First-principles data

Formula & Space group & Case & Functional & Remark & Result \\
\hline
Pnma GeSe(100)/P$\bar{3}$m1 Ag$_2$BaS$_2$(0001) interface & - & - & r²SCAN+rVV10 & - & work of separation 0.64 J/m²; shortest distance across 2.70 Å; interface dipole -0.29 eV \\
trigonal NaMgAlIrO$_6$ & P312 & - & r²SCAN+rVV10 & the magnetic order is undecided & magnetic moment 0.00 μB/atom \\
trigonal PbB$_2$O$_3$F$_2$ & P31m & 2D sheet, 1L & LDA & doubtful & surface ionization energy 10.56 eV \\
tetragonal aluminum sulfide & I4$_1$/amd & electrons as charge carriers & r²SCAN+SOC & - & Seebeck coefficient at 300 K (doping 1e+18 per cm³) -396 μV/K; Seebeck coefficient at 300 K (doping 1e+19 per cm³) -213 μV/K; Seebeck coefficient at 300 K (doping 1e+20 per cm³) -98 μV/K; Seebeck coefficient at 300 K (doping 1e+21 per cm³) -26 μV/K \\
cubic LaY$_3$Se$_4$ & Pm$\bar{3}$m & - & r²SCAN+rVV10 & metallic, and in good metals electrons carry most of the heat & bulk over shear modulus 2.37; longitudinal sound speed 4.65 km/s; transverse sound speed 2.42 km/s; mean sound speed 2.71 km/s; Debye temperature 276 K; minimum lattice thermal conductivity 0.62 W/(m K) \\
AlVTe2O8 & P21/c & - & HSE06 & - & calculated layer band gap 4.53 eV \\
monoclinic Os$_4$Sb & P2$_1$/m & nonmagnetic calculation & r2SCAN & - & density 15.84 g/cm³; cohesive energy 6.85 eV/atom; states at Fermi level 0.593 per eV per atom \\
tetragonal YZnAsO & P4/nmm & at a temperature of 300 K & r2SCAN & - & lattice thermal conductivity within one 100 nm grain (a) 5.1 W/(m K); lattice thermal conductivity within one 100 nm grain (b) 5.1 W/(m K); lattice thermal conductivity within one 100 nm grain (c) 1.5 W/(m K) \\
Si4CGe3 & Amm2 & - & PBEsol & - & density of states within about 0.2 eV of the Fermi level 0.092 states/eV per atom \\
orthorhombic Sr$_3$GeS$_4$ & Pmmm & - & r²SCAN+rVV10 & - & energy above hull 120 meV/atom; cohesive energy 4.62 eV/atom; density 3.77 g/cm³ \\
tetragonal SrCuTeF & P4/nmm & Va$_{Sr}$ center, optimal growth conditions for forming the defect & r²SCAN with HSE06 band edges & further charges may be stable & formation energy with Fermi level in mid gap -0.68 eV \\
monoclinic Cu$_2$ZnSiTeSe$_3$ & Cm & at a temperature of 300 K & r2SCAN & - & cubic forces at classical thermal displacements percent of harmonic 21; four phonon percent of heat carrying phonons scattering 11; tunnelling percent of conductivity 2 \\
SnGeO3 & R-3 & holes & r²SCAN+SOC & - & highest power factor over relaxation time (with a coefficient of at least 100 microvolt per K, 900 K) 15 ×10¹⁰ W/(m K² s) \\
tetragonal ZrVZn & P4/nmm & external pressure of 2.5 GPa & r2SCAN & - & calculated band gap 0.00 eV \\
monoclinic Rh$_2$SeSBr$_2$ & Cm & - & r²SCAN+rVV10 & - & electron mass (along c) 0.24 m_e; electron mass (along b) 0.83 m_e; electron mass (normal to the bc plane) 1.4 m_e \\
monoclinic K$_2$CuSc$_5$Ta$_2$W$_6$O$_{32}$ & P2 & - & r2SCAN & - & calculated band gap 0.92 eV \\
Cs4Ce3YSe8 & R-3m & - & r²SCAN+rVV10 & - & electrons per atom (filled shells, Se 4p) 4.8; band centre from the valence band top (filled shells, Se 4p) -2.66 eV \\
rhombohedral Na$_{12}$LiTl$_6$ & R$\bar{3}$ & - & r²SCAN+rVV10 & - & volume 28.1 Å³/atom \\
hexagonal tantalum disilicide & - & - & r²SCANh & - & magnetic moment 0.00 μB/atom \\
hexagonal zinc telluride & P6$_4$22 & p-type conduction & HSE06+SOC & - & Seebeck coefficient at 600 K (doping 1e+18 per cm³) 518 μV/K; Seebeck coefficient at 600 K (doping 1e+19 per cm³) 321 μV/K; Seebeck coefficient at 600 K (doping 1e+20 per cm³) 141 μV/K \\
monoclinic thallium copper carbonate & P2$_1$/c & - & HSE06 & - & calculated band gap 3.26 eV \\
trigonal ScAg$_3$Zn$_8$ & P3m1 & - & r2SCAN & - & mean Bader basin volume (Sc) 11.6 Å³; mean Bader basin volume (Ag) 19.1 Å³; mean Bader basin volume (Zn) 14.5 Å³ \\
amorphous Hf$_2$Si$_2$N$_2$O$_5$ & - & Va$_{O}$ center, averaged over sites & HSE06 & this method missed its lab check in oxides; a learned potential made the glass; only 1 of 6 sites gave a value & vertical level above valence band (charge +2 to +1) 4.18 eV; vertical level below conduction band (charge +2 to +1) 0.44 eV; vertical level above valence band (charge 0 to -1) 4.58 eV; vertical level below conduction band (charge 0 to -1) 0.06 eV \\
orthorhombic Mn$_5$GeSi$_2$ & Amm2 & Al$_{i}$ center & r2SCAN & with one Si atom pushed out of its site, with the framework broken & binding energy of one added Al atom -1.41 eV \\